DFT results

[HSE06] LiMn₂ZrSe₆ in P3̄m1: calculated energy gap for one spin direction = 0.85 eV
[HSE06] Rb₄LiPa₃S₈ in R3̄m: calculated energy gap for one spin direction = 3.37 eV
[HSE06] YMn₄Se₈ in R3̄m: calculated energy gap for one spin direction = 2.10 eV
[HSE06] BaGdO₃ in R3̄c: calculated energy gap for one spin direction = 6.97 eV
[HSE06] Sr4CuFe3O12 in Im-3m: calculated energy gap for one spin direction = 0.50 eV
[HSE06] FeCoNiGa in F4̄3m: calculated energy gap for one spin direction = 1.41 eV
[HSE06] Ba₂YMnO₆ in Fm3̄m: calculated energy gap for one spin direction = 4.46 eV
[HSE06] SrLaMnO₄ in Cmcm: calculated energy gap for one spin direction = 4.13 eV
[HSE06] Rb4LiZn3F12 in Im-3m: calculated energy gap for one spin direction = 7.84 eV
[HSE06] K3Cu2InF9 in C2/m: calculated energy gap for one spin direction = 3.48 eV
[HSE06] EuCuAs in P63/mmc: calculated energy gap for one spin direction = 0.65 eV
[HSE06] K₃AgMn₂Cl₉ in P3̄m1: calculated energy gap for one spin direction = 5.21 eV